| Compound | Space group | Method | Lowest Γ-point phonon frequency excluding acoustic modes (imaginary reported as negative) [cm^-1] |
|---|---|---|---|
| GaAl5NAs5 | P3m1 | PBEsol | 40.54 |
| rhombohedral Hf<sub>2</sub>TaZr<sub>3</sub>N<sub>6</sub> | #155 | SevenNet-l3i5 (machine-learned potential) | 118.2 |
| Nb2C | P-3m1 | PBEsol | 155.3 |
| trigonal V<sub>2</sub>Sn<sub>3</sub>S<sub>7</sub>Se<sub>3</sub> | #156 | r2SCAN+D3(BJ) | -230.8 |